DFT results

Ca3Ni6PtC2 in R-3m; r2SCAN meta-GGA (remark: metallic, and in good metals electrons carry most of the heat); ratio of bulk modulus to shear modulus 2.27; longitudinal speed of sound 5.32 km/s; speed of sound (transverse waves) 2.80 km/s; average speed of sound 3.14 km/s; characteristic Debye temperature Θ 393 K; minimum lattice thermal conductivity 1.1 W/m·K
InCrTaO6 in P4_2nm; r²SCAN+U; ratio of bulk modulus to shear modulus 2.83; longitudinal speed of sound 6.65 km/s; speed of sound (transverse waves) 3.26 km/s; average speed of sound 3.66 km/s; characteristic Debye temperature Θ 486 K; minimum lattice thermal conductivity 1.5 W/m·K
C14H20FNOS in P21; r²SCAN+rVV10; ratio of bulk modulus to shear modulus 2.17; longitudinal speed of sound 3.62 km/s; speed of sound (transverse waves) 1.93 km/s; average speed of sound 2.16 km/s; characteristic Debye temperature Θ 312 K; minimum lattice thermal conductivity 0.98 W/m·K
Mg2ZrZn in P4mm; r2SCAN meta-GGA (remark: metallic, and in good metals electrons carry most of the heat); ratio of bulk modulus to shear modulus 1.50; longitudinal speed of sound 5.22 km/s; speed of sound (transverse waves) 3.11 km/s; average speed of sound 3.44 km/s; characteristic Debye temperature Θ 377 K; minimum lattice thermal conductivity 0.86 W/m·K
BaAg2Ga5 in Immm; r2SCAN meta-GGA (remark: metallic, and in good metals electrons carry most of the heat); ratio of bulk modulus to shear modulus 2.53; longitudinal speed of sound 3.62 km/s; speed of sound (transverse waves) 1.84 km/s; average speed of sound 2.06 km/s; characteristic Debye temperature Θ 222 K; minimum lattice thermal conductivity 0.53 W/m·K
MgVO3 in Cmcm; r²SCAN+U; ratio of bulk modulus to shear modulus 3.26; longitudinal speed of sound 7.56 km/s; speed of sound (transverse waves) 3.53 km/s; average speed of sound 3.97 km/s; characteristic Debye temperature Θ 492 K; minimum lattice thermal conductivity 1.4 W/m·K
SnO in Pbcm; r²SCAN+rVV10; ratio of bulk modulus to shear modulus 1.83; longitudinal speed of sound 2.85 km/s; speed of sound (transverse waves) 1.60 km/s; average speed of sound 1.78 km/s; characteristic Debye temperature Θ 203 K; minimum lattice thermal conductivity 0.50 W/m·K [observed: SnO (amorphous): Debye temperature 181 K (from Mössbauer recoil-free fraction, Mössbauer spectroscopy)]
Ca5AgAl2 in I4/mcm; r2SCAN meta-GGA (remark: metallic, and in good metals electrons carry most of the heat); ratio of bulk modulus to shear modulus 2.46; longitudinal speed of sound 4.27 km/s; speed of sound (transverse waves) 2.19 km/s; average speed of sound 2.46 km/s; characteristic Debye temperature Θ 233 K; minimum lattice thermal conductivity 0.49 W/m·K
Mg2HfO4 in Fd-3m; r2SCAN meta-GGA; ratio of bulk modulus to shear modulus 2.22; longitudinal speed of sound 6.44 km/s; speed of sound (transverse waves) 3.42 km/s; average speed of sound 3.82 km/s; characteristic Debye temperature Θ 506 K; minimum lattice thermal conductivity 1.5 W/m·K
SrCa(SO4)2 in P-3m1; r2SCAN meta-GGA; ratio of bulk modulus to shear modulus 2.41; longitudinal speed of sound 5.77 km/s; speed of sound (transverse waves) 2.98 km/s; average speed of sound 3.34 km/s; characteristic Debye temperature Θ 404 K; minimum lattice thermal conductivity 1.1 W/m·K
C2H6TeI2 (dimethyltellurium diiodide) in C2/c; r²SCAN+rVV10; ratio of bulk modulus to shear modulus 2.56; longitudinal speed of sound 2.02 km/s; speed of sound (transverse waves) 1.02 km/s; average speed of sound 1.14 km/s; characteristic Debye temperature Θ 130 K; minimum lattice thermal conductivity 0.33 W/m·K
Ca3AuIn3Si2 in P-62m; r2SCAN meta-GGA (remark: metallic, and in good metals electrons carry most of the heat); ratio of bulk modulus to shear modulus 1.40; longitudinal speed of sound 4.57 km/s; speed of sound (transverse waves) 2.76 km/s; average speed of sound 3.06 km/s; characteristic Debye temperature Θ 320 K; minimum lattice thermal conductivity 0.69 W/m·K
Ca5Au2Bi in I4/mcm; r2SCAN meta-GGA (remark: metallic, and in good metals electrons carry most of the heat); ratio of bulk modulus to shear modulus 2.04; longitudinal speed of sound 3.29 km/s; speed of sound (transverse waves) 1.79 km/s; average speed of sound 2.00 km/s; characteristic Debye temperature Θ 192 K; minimum lattice thermal conductivity 0.40 W/m·K
V2Mn4Al3 in P-3m1; r2SCAN meta-GGA (remark: metallic, and in good metals electrons carry most of the heat); ratio of bulk modulus to shear modulus 1.59; longitudinal speed of sound 5.98 km/s; speed of sound (transverse waves) 3.50 km/s; average speed of sound 3.88 km/s; characteristic Debye temperature Θ 479 K; minimum lattice thermal conductivity 1.2 W/m·K
CaZr2Pd3 in P4/mmm; r2SCAN meta-GGA (remark: metallic, and in good metals electrons carry most of the heat); ratio of bulk modulus to shear modulus 3.06; longitudinal speed of sound 4.27 km/s; speed of sound (transverse waves) 2.03 km/s; average speed of sound 2.29 km/s; characteristic Debye temperature Θ 250 K; minimum lattice thermal conductivity 0.63 W/m·K
Co2CuGe in I4/mmm; r2SCAN meta-GGA (remark: metallic, and in good metals electrons carry most of the heat); ratio of bulk modulus to shear modulus 2.17; longitudinal speed of sound 5.46 km/s; speed of sound (transverse waves) 2.92 km/s; average speed of sound 3.26 km/s; characteristic Debye temperature Θ 432 K; minimum lattice thermal conductivity 1.2 W/m·K